Ta2Si2O8(SO4) (space group #9)
functional: r2SCAN meta-GGA
11 component of the elastic stiffness tensor in Voigt notation: 198 GPa
12 component of the elastic stiffness tensor in Voigt notation: 92.3 GPa
13 component of the elastic stiffness tensor in Voigt notation: 64.5 GPa
22 component of the elastic stiffness tensor in Voigt notation: 194 GPa
23 component of the elastic stiffness tensor in Voigt notation: 62.2 GPa
33 component of the elastic stiffness tensor in Voigt notation: 62.9 GPa

TlEuBr3 (space group #63)
functional: r²SCAN+rVV10
magnetic polarization J: 0.48 T

HfGe2(001) (Cmcm) with an Au(111) (Fm-3m) overlayer, lattice match 3
functional: r²SCAN+rVV10
work of separation: 2.10 J/m^2
shortest film–substrate distance: 2.49 Å
CPD: 0.970 eV

YAlO3 (space group #167)
functional: r2SCAN meta-GGA
vibrational Helmholtz energy A_vib at 50 K: 74 meV per atom
vibrational Helmholtz energy A_vib at 100 K: 73 meV per atom
vibrational Helmholtz energy A_vib at 200 K: 66 meV per atom
vibrational Helmholtz energy A_vib at 298 K: 52 meV per atom
vibrational Helmholtz energy A_vib at 600 K: -26 meV per atom
vibrational Helmholtz energy A_vib at 1000 K: -182 meV per atom

Cs2CdCrBr6 (space group #139)
functional: HSE06 hybrid DFT
computed band-gap energy: 1.8 eV

Sc2YAl3N6 (space group #156)
functional: PET-MAD-S 1.6 (machine-learned potential)
lowest zone-center optical phonon frequency (negative if imaginary): 101.9 cm-1
mean κ_lat (T = 300 K): 9.324 W/m·K
κL perpendicular to c at 300 K: 9.338 W/m·K
phonon thermal conductivity along the c-axis at 300 K: 9.298 W/m·K
mean phonon thermal conductivity κph at 300 K, excluding phonon-isotope scattering: 9.326 W/m·K

Ca3Ir8B6 (space group Fmmm)
functional: r2SCAN meta-GGA
mean atomic volume: 14 Å3/atom

YbFe(OH)2Cl2 (space group #8)
functional: r²SCAN+U+rVV10
μ_Yb: 0.09 Bohr magnetons
μ_Fe: 3.46 Bohr magnetons

K2CuCoCl6 (space group #2)
functional: r²SCAN+U shifted to the HSE06 gap
refractive index at 589 nm normal to the ab plane: 1.84
refractive index at 589 nm for light polarized at 7° to b: 2.17
refractive index at 589 nm for light polarized at 7° to a: 2.18

Cr2SiOSe4 (space group #2)
functional: r²SCAN+rVV10
remark: the magnetic order is undecided
maximum local magnetic moment: 3.32 Bohr magnetons
magnetic polarization J: 0.43 T
absolute value of the spin polarization at EF: 93 %
magnetic energy difference ΔE = E_other − EFM (lowest-energy other order): 0.0 meV per magnetic atom

C6H16N2O10Te2V2 (space group #2), hole transport
functional: HSE06+SOC
S at carrier concentration 1e+18 cm⁻³ and T = 300 K: 622 uV/K
S at carrier concentration 1e+19 cm⁻³ and T = 300 K: 424 uV/K
S at carrier concentration 1e+20 cm⁻³ and T = 300 K: 229 uV/K
S at carrier concentration 1e+21 cm⁻³ and T = 300 K: 55 uV/K

Ca3Ir (space group Cmcm)
functional: r²SCAN+rVV10
computed band gap in the presence of spin-orbit coupling: 0.00 eV

Li7Co3Mn2O12 (space group C2/m)
functional: r²SCAN+U shifted to the HSE06 gap
direct-transition absorption onset at α = 1 × 10⁴ cm⁻¹: 3.75 eV
computed absorption onset relative to the band gap: 0.17 eV
direct-transition absorption onset at α = 10 × 10⁴ cm⁻¹: 4.35 eV
optical absorption coefficient for vertical transitions at a wavelength of 589 nm: 0.00 per μm
η_max of an ideal 0.5 μm thick solar cell (direct transitions only): 0.3 %

AlPt (space group #221), using the ScPt cell parameters
functional: r2SCAN meta-GGA
remark: doubtful
mean carrier speed at the Fermi energy: 9.471 10⁵ m/s

InGaO3(0001) (P63/mmc) with a LaPb3(111) (Pm-3m) overlayer
functional: r²SCAN+rVV10
remark: this method failed a lab check: work of separation
work of separation: 1.01 J/m^2

CdGaAlSSe3 (space group #1), -2% isotropic strain within the (001) plane
functional: HSE12
lowest zone-center optical phonon frequency (negative if imaginary): 67.67 cm-1

Rb3SiS3 (space group #12)
functional: r²SCAN+rVV10
mean atomic volume: 30 Å3/atom

La5Ru2Au (space group #140)
functional: r2SCAN meta-GGA
C_abs/V of a small sphere in water (400–700 nm): 15 μm²/μm³
C_abs/V of a small sphere in water (700–1350 nm): 4.3 μm²/μm³

NaBa2La2Zn12 (space group #139)
functional: r²SCAN+rVV10
modulus of rigidity (G): 17 GPa
Young modulus: 43 GPa

Sr2YUO6 (space group P21/c)
functional: r²SCAN+U
formation energy: -3.6 eV/atom

CrMnCoGa (space group F-43m)
functional: r²SCAN+SOC
m_orb(Cr) for M ∥ a: -0.009 Bohr magnetons
m_orb(Mn) for M ∥ a: 0.008 Bohr magnetons
m_orb(Co) for M ∥ a: 0.036 Bohr magnetons

Cu2CdSiSe4 (space group Pmn21), holes
functional: HSE06+SOC
S at carrier concentration 1e+18 cm⁻³ and T = 600 K: 598 uV/K
S at carrier concentration 1e+19 cm⁻³ and T = 600 K: 402 uV/K
S at carrier concentration 1e+20 cm⁻³ and T = 600 K: 225 uV/K
S at carrier concentration 1e+21 cm⁻³ and T = 600 K: 105 uV/K

BiGa2Al(BO3)4 (space group #5)
functional: r2SCAN meta-GGA
Bi rms displacement from equilibrium along a, ⟨u_a²⟩^(1/2), at 298 K: 0.075 Å
root mean square displacement (RMSD) of Bi along the crystallographic b axis at 298 K: 0.071 Å
u_rms,∥c(Bi, 298 K): 0.072 Å
Ga rms displacement from equilibrium along a, ⟨u_a²⟩^(1/2), at 298 K: 0.062 Å
root mean square displacement (RMSD) of Ga along the crystallographic b axis at 298 K: 0.060 Å
u_rms,∥c(Ga, 298 K): 0.060 Å

LuO (space group P63/mmc), on the lattice of ScO
functional: GGA-PBEsol
c-axis resistivity–mean free path product: 5.918 10⁻¹⁶ Ω m²